Simulation summary

[CHGNet 0.3.0+D3(BJ) (machine-learned potential)] SrBi2O4 (space group R-3m, rhombohedral), uniaxially strained by +3% along [11-20]: softest optical mode frequency at q = 0 (negative if unstable) = 39.41 1/cm
[MS-PBEl] HfCuNiAl (space group F-43m, cubic): average volume per atom = 14 Å3/atom
[r2SCAN+rVV10] C4H13NO6P2Zn (space group P-1, triclinic): G-modulus = 10.3 GPa, modulus of elasticity = 27.0 GPa, Poisson ratio (ν) = 0.31, density ρ = 2.05 g/cm³, bulk modulus under hydrostatic loading = 19.6 GPa, elastic anisotropy (universal index) = 3.5
[r2SCAN] YbMo2Al4 (space group I4/mmm): ρλ along the worst axis = 19.4 ×10⁻¹⁶ Ω m²